[r²SCAN] ZrS2 (Fd-3m), at 300 K: κ_ph = 4.8 W m-1 K-1, κ_L (isotopically pure) = 4.9 W m-1 K-1, lattice thermal conductivity at a grain size of 100 nm = 2.9 W m-1 K-1, lattice heat diffusivity = 3.1 mm²/s, volumetric heat capacity at constant volume = 1.57 MJ/(m³ K), anharmonic phonon line width in % of frequency (heat-capacity-weighted average) = 3.2 [expt.: ZrS2 (P-3m1): thermal conductivity = 2.22 W/(m K)]
[r2SCAN+rVV10] Al2TeS2 (I41md), at 600 K: κ_ph = 2.5 W m-1 K-1, κ_L (isotopically pure) = 2.5 W m-1 K-1, lattice thermal conductivity at a grain size of 100 nm = 1.5 W m-1 K-1, lattice heat diffusivity = 1.6 mm²/s, volumetric heat capacity at constant volume = 1.58 MJ/(m³ K), anharmonic phonon line width in % of frequency (heat-capacity-weighted average) = 2.4